Compound & Space group & Theory & Result \\
\hline
BaAuIn2Sn & Imm2 & r²SCAN & states at the Fermi level per eV per atom of its element (Ba 5d) 0.41; states at the Fermi level per eV per atom of its element (Au 5d) 0.089; states at the Fermi level per eV per atom of its element (In 5s) 0.086; states at the Fermi level per eV per atom of its element (In 5p) 0.38; states at the Fermi level per eV per atom of its element (Sn 5s) 0.077; states at the Fermi level per eV per atom of its element (Sn 5p) 0.39 \\
AgMn3C4O12 & R32 & r²SCAN+U & states at the Fermi level per eV per atom of its element (Ag 4d) 0.28; states at the Fermi level per eV per atom of its element (Mn 3d) 0.72; states at the Fermi level per eV per atom of its element (C 2p) 0.018; states at the Fermi level per eV per atom of its element (O 2p) 0.24 \\
Rh2Zr2Sc & Cmcm & r²SCAN & states at the Fermi level per eV per atom of its element (Sc 3d) 0.43; states at the Fermi level per eV per atom of its element (Zr 4d) 0.66; states at the Fermi level per eV per atom of its element (Rh 4d) 0.33 \\
Mg5In & P-62m & r²SCAN & states at the Fermi level per eV per atom of its element (In 5s) 0.16; states at the Fermi level per eV per atom of its element (In 5p) 0.29 \\
Pd2BaO4 & I4_1/a & r²SCAN & states at the Fermi level per eV per atom of its element (Ba 5d) 0.061; states at the Fermi level per eV per atom of its element (Pd 4d) 0.74; states at the Fermi level per eV per atom of its element (O 2p) 0.37 \\
Sr2PdCu3As4 & P-4m2 & r²SCAN & states at the Fermi level per eV per atom of its element (Sr 4d) 0.22; states at the Fermi level per eV per atom of its element (Pd 4d) 0.52; states at the Fermi level per eV per atom of its element (Cu 3d) 0.19; states at the Fermi level per eV per atom of its element (As 4s) 0.032; states at the Fermi level per eV per atom of its element (As 4p) 0.54 \\
NpTl2K3S6 & C2/m & r²SCAN+rVV10 & states at the Fermi level per eV per atom of its element (Tl 6s) 0.89; states at the Fermi level per eV per atom of its element (Tl 6p) 0.016; states at the Fermi level per eV per atom of its element (Np 6d) 0.63; states at the Fermi level per eV per atom of its element (Np 5f) 0.44; states at the Fermi level per eV per atom of its element (S 3p) 0.31 \\
SnGa6AgCa2 & P-4m2 & r²SCAN & states at the Fermi level per eV per atom of its element (Ca 3d) 0.18; states at the Fermi level per eV per atom of its element (Ag 4d) 0.046; states at the Fermi level per eV per atom of its element (Ga 4s) 0.045; states at the Fermi level per eV per atom of its element (Ga 4p) 0.19; states at the Fermi level per eV per atom of its element (Sn 5s) 0.045; states at the Fermi level per eV per atom of its element (Sn 5p) 0.10 \\
Ca2SnGe & Amm2 & r²SCAN & states at the Fermi level per eV per atom of its element (Ca 3d) 0.38; states at the Fermi level per eV per atom of its element (Sn 5s) 0.028; states at the Fermi level per eV per atom of its element (Sn 5p) 0.26; states at the Fermi level per eV per atom of its element (Ge 4s) 0.032; states at the Fermi level per eV per atom of its element (Ge 4p) 0.28 \\
IrNi & C2/m & r²SCAN & states at the Fermi level per eV per atom of its element (Ni 3d) 1.11; states at the Fermi level per eV per atom of its element (Ir 5d) 0.97 \\
beta-ErH2 & Fm-3m & r²SCAN & states at the Fermi level per eV per atom of its element (Er 5d) 0.54; states at the Fermi level per eV per atom of its element (H 1s) 0.005 \\
CoMnN2 & I-42d & r²SCAN & states at the Fermi level per eV per atom of its element (Co 3d) 0.56; states at the Fermi level per eV per atom of its element (Mn 3d) 0.24; states at the Fermi level per eV per atom of its element (N 2p) 0.11 \\